First-principles data

At the WC level, TaNbMoRh in #216 shows a unit cell volume of 256.5 Å³ and a number of formula units Z of 4.
According to SG4, TaAlB in #63 has a unit cell volume (Z = 4) of 148.5 Å³.
At the DFT-HSE06 level, Gd3C in Immm shows a unit cell volume of 215.4 Å³ and a number of formula units Z of 2.
According to SevenNet-0+D3(BJ) (machine-learned potential), Ba6PbSnO2 in #123 has a unit cell volume (Z = 1) of 329.5 Å³.